DFT results

r2SCAN gives InAu2Ag2MgSc2 (space group P-4m2) a Vzz at the Mg nucleus of -0.06 ×10²¹ V/m², a magnesium electric field gradient (EFG) asymmetry parameter of 0.00, a Mg quadrupolar coupling constant CQ (absolute value) of 0.283 MHz, a position of the highest-frequency peak in the magnesium NQR spectrum of 0.085 MHz, a Vzz at the Ag nucleus of 1.11 ×10²¹ V/m² and a silver electric field gradient (EFG) asymmetry parameter of 0.63. r2SCAN predicts that K2ZrW3O12 (space group R-3m) has a Vzz at the K nucleus of 0.31 ×10²¹ V/m², a potassium electric field gradient (EFG) asymmetry parameter of 0.00, a K quadrupolar coupling constant CQ (absolute value) of 0.451 MHz, a position of the highest-frequency peak in the potassium NQR spectrum of 0.226 MHz, a Vzz at the Zr nucleus of -1.03 ×10²¹ V/m² and a zirconium electric field gradient (EFG) asymmetry parameter of 0.00. r2SCAN+U gives BiCrSbO6 (space group P42nm) a Vzz at the Bi nucleus of 14.6 ×10²¹ V/m², a bismuth electric field gradient (EFG) asymmetry parameter of 0.22, a Bi quadrupolar coupling constant CQ (absolute value) of 149 MHz, a position of the highest-frequency peak in the bismuth NQR spectrum of 24.7 MHz, a Vzz at the Cr nucleus of 1.01 ×10²¹ V/m² and a chromium electric field gradient (EFG) asymmetry parameter of 0.93. r2SCAN predicts that ZnPtBa (space group P63/mmc) has a Vzz at the Ba nucleus of -9.32 ×10²¹ V/m², a barium electric field gradient (EFG) asymmetry parameter of 0.00, a Ba quadrupolar coupling constant CQ (absolute value) of 53.2 MHz, a position of the highest-frequency peak in the barium NQR spectrum of 26.6 MHz, a Vzz at the Zn nucleus of 9.42 ×10²¹ V/m² and a zinc electric field gradient (EFG) asymmetry parameter of 0.00. r2SCAN+rVV10 gives PdPbH2F8 (space group C2/m) a Vzz at the Pb nucleus of -33.1 ×10²¹ V/m², a lead electric field gradient (EFG) asymmetry parameter of 0.56, a Vzz at the H nucleus of 1.97 ×10²¹ V/m², a hydrogen electric field gradient (EFG) asymmetry parameter of 0.03, a H quadrupolar coupling constant CQ (absolute value) of 0.136 MHz and a position of the highest-frequency peak in the hydrogen NQR spectrum of 0.103 MHz.